crystal & symmetry & theory & remark & result \\
\hline
silver gallium selenide (103) deposited on silver gallium sulfide (103) & - & r²SCAN+rVV10 & not checked against measurements & barrier height for holes going from AgGaSe$_{2}$ to AgGaS$_{2}$ 0.38 eV; barrier height for electrons going from AgGaS$_{2}$ to AgGaSe$_{2}$ -0.38 eV \\
Sc8CO3S3 & R-3m & r2SCAN meta-GGA & - & E$_{f}$ -2.21 eV atom⁻¹ \\
ZrBa$_{4}$N$_{4}$ & #2 & an optimally tuned hybrid (PBE-based) & - & SR exact-exchange weight from optimal tuning 11.9 %; WF spread Ω for the orbital used to tune the hybrid 2.82 Å² \\
Ag$_{2}$GeTeO$_{6}$ & #163 & r2SCAN meta-GGA & - & elastic constant C$_{11}$ 211 GPa; elastic constant C$_{12}$ 129 GPa; elastic constant C$_{13}$ 71.1 GPa; elastic constant C$_{33}$ 148 GPa; elastic constant C$_{44}$ 1.4 GPa; elastic constant C$_{15}$ 1.1 GPa \\
KB$_{3}$O$_{5}$ & #14 & r²SCAN+rVV10 & - & unit cell dimension a 9.187 Å; b lattice parameter 6.615 Å; unit cell dimension c 21.006 Å; lattice parameter β 94.72 degrees \\
Ga$_{6}$Cu & #63 & r2SCAN meta-GGA & - & unscreened plasma frequency 7.19 eV; rms electron group velocity at E$_{F}$ 9.98 ×10⁵ m/s; resistivity–mean free path product (ρλ) 10.0 ×10⁻¹⁶ Ω m²; plasma frequency along the direction where it is lowest 6.27 eV; highest plasma frequency ω$_{p}$ in any direction 8.05 eV; ρλ product along the best axis 8.47 ×10⁻¹⁶ Ω m² \\
Pt$_{3}$Zn$_{2}$O$_{8}$ & #12 & HSE06 hybrid DFT & - & theoretical smallest direct gap 2.68 eV \\
Cu9Al2Ge & P4/mmm & r2SCAN meta-GGA & - & B$_{0}$ 150 GPa \\